LaPdAl2 [Cmcm], (010) surface, ending in La over 2 Al / r2SCAN meta-GGA / displacement of surface lanthanum atoms away from the middle of the slab: -0.20 angstrom
I4/mmm Pt2Si(112) on R-3m B(11-20) / r2SCAN+rVV10 (remark: this method failed a lab check: work of separation) / work of separation: 2.49 J/m²
Ba2Ag4AuGa3 [P-4m2] / r2SCAN meta-GGA / σ_abs/V for a small spherical nanoparticle in water at λ = 400–700 nm: 29 μm²/μm³ / σ_abs/V for a small spherical nanoparticle in water at λ = 700–1350 nm: 5.4 μm²/μm³
spinel zinc cobaltite / LAK (remark: without LO-TO splitting) / highest-frequency Γ mode without LO–TO splitting: 713 cm^-1; vs measured: ZnCo2O4 (spinel, Fd-3m): highest zone-centre phonon 686.31 cm⁻¹ (A1g, highest Raman mode, cation-disordered electrodeposited film, Raman spectroscopy)
γ-GeSe4Sr2, V_Ge defect / r2SCAN+rVV10 with HSE06 band edges / zero-phonon line for electron capture in charge state +1: 1.47 eV / lattice relaxation energy for electron capture by the +1 charge state: 0.55 eV / average phonon energy for electron capture in charge state +1: 14 meV / lower limit of the Huang-Rhys parameter for electron capture at q = +1: 39.9 / classical energy barrier to non-radiative electron capture by the defect in charge state +1: 0.39 eV / peak photon energy emitted if electron capture by the +1 charge state is radiative: 0.92 eV
Co3Ni3W2 [R32] / r2SCAN meta-GGA / 11 component of the elastic stiffness tensor in Voigt notation: 355 GPa / 12 component of the elastic stiffness tensor in Voigt notation: 240 GPa / 13 component of the elastic stiffness tensor in Voigt notation: 176 GPa / 33 component of the elastic stiffness tensor in Voigt notation: 332 GPa / 44 component of the elastic stiffness tensor in Voigt notation: 98.2 GPa / 14 component of the elastic stiffness tensor in Voigt notation: 39.7 GPa
CoMg4Y [Pmma] / r2SCAN meta-GGA / total magnon bandwidth W_mag: 239 meV
Cs2NaNpF6 [Fm-3m] / r2SCAN+U / depth of the other spin channel's band edge below the valence band maximum: 5.01 eV / onset of opposite-spin states above the bottom of the conduction band: 0.14 eV
AsBeSSc [P3m1] / r2SCAN+rVV10 / net spin moment: 0.00 μ_B/atom
ScGeSe3 [Cmc21] / r2SCAN+D4 / cell volume per atom: 24.1 A^3/atom
C14H18CuN4O14 [P-1] / r2SCAN+rVV10 / 11 component of the elastic stiffness tensor in Voigt notation: 23.5 GPa / 12 component of the elastic stiffness tensor in Voigt notation: 13.1 GPa / 13 component of the elastic stiffness tensor in Voigt notation: 17.7 GPa / 22 component of the elastic stiffness tensor in Voigt notation: 15.0 GPa / 23 component of the elastic stiffness tensor in Voigt notation: 19.3 GPa / 33 component of the elastic stiffness tensor in Voigt notation: 62.6 GPa
AuIrZn2 [P4/mmm] / r2SCAN meta-GGA / distance between the nearest iridium and zinc atoms: 2.61 angstrom / distance between the nearest gold and zinc atoms: 2.72 angstrom
Si(111) covered by VSi2, with interfacial Ir / r2SCAN meta-GGA / interfacial energy σ: 1.04 J/m²
2-manganese tetraphosphide [P-1], evaluated at temperature T = 600 K / r2SCAN meta-GGA / phonon thermal conductivity along the a axis: 27 W/m·K / lattice thermal conductivity along the b axis: 24 W/m·K / c-axis phonon thermal conductivity kph: 24 W/m·K
1L-AlOCl/1L-GeS / r2SCAN+rVV10 / interface binding energy: 12.0 meV Å⁻² / separation between the two sheets: 3.42 angstrom / interface dipole energy: -0.122 eV
SiGe(100) covered by Zr5Ge3 / r2SCAN meta-GGA / interfacial energy σ: 0.75 J/m²